First-principles data

We ran HSE06 with independent particles on scheelite-type F₄LiSc and found that its Abbe number ν_d calculated with HSE06 bands is 83.4, its ion-clamped IPA dielectric constant computed on HSE06 bands is 2.27 and its optical absorption coefficient at 193 nm (HSE06 bands) is 0 per μm.
We ran HSE06 with independent particles on Ca₂Mn₃O₈ (C2/m, #12) and found that its Abbe number ν_d calculated with HSE06 bands is 16.4, its ion-clamped IPA dielectric constant computed on HSE06 bands is 4.67 and its optical absorption coefficient at 193 nm (HSE06 bands) is 87.93 per μm.
When MnO₄Se (Cmcm, #63) is calculated with HSE06 with independent particles, the Abbe number ν_d calculated with HSE06 bands is 41.5, the ion-clamped IPA dielectric constant computed on HSE06 bands is 3.03 and the optical absorption coefficient at 193 nm (HSE06 bands) is 13.98 per μm.
When CuGdO₂ (R3̄m, #166) is calculated with HSE06 with independent particles, the Abbe number ν_d calculated with HSE06 bands is 18.0, the ion-clamped IPA dielectric constant computed on HSE06 bands is 4.00 and the optical absorption coefficient at 193 nm (HSE06 bands) is 36.74 per μm.